non-crystalline Fe-B-Zr (14 at.% B and 10 at.% Zr, balance Fe) | DFT-r2SCAN (remark: a learned potential made the glass) | vibrational entropy (300 K) 3.27 k_B per atom | zero-point energy per atom 43.5 meV/atom
Cr2N [No. 162] | DFT-r2SCAN | E above hull 138 meV/atom | E_coh per atom 4.36 eV atom⁻¹ | electronic density of states at the Fermi level N(E_F) 0.42 per eV per atom | band value of the electronic specific heat coefficient 2.97 mJ/(mol K²) | ρ_calc 6.36 g/cm³ [lab value: cohesive energy 4.78 eV per atom (hexagonal, atomization enthalpy at 298 K, thermochemical cycle), density 6.51 g/cm³ (hexagonal, theoretical density)]
Mo4Al3 [I4/mmm] | PBEsol+DMFT | linear specific heat coefficient γ 14.266 mJ/(mol K²)
La2MnCo2 [Immm] | DFT-r2SCAN | E above hull 185 meV/atom | E_coh per atom 4.04 eV atom⁻¹ | electronic density of states at the Fermi level N(E_F) 0.80 per eV per atom | band value of the electronic specific heat coefficient 9.45 mJ/(mol K²) | ρ_calc 7.25 g/cm³